## Ba2GeO3 (P-3)
DFT-r2SCAN results
unit cell volume: 235.2 Å³
number of formula units Z: 2

## C2TiV (Fd-3m)
DFT-PBEsol results
unit cell volume (Z = 16): 597.1 Å³
volume per atom: 9.329 Å³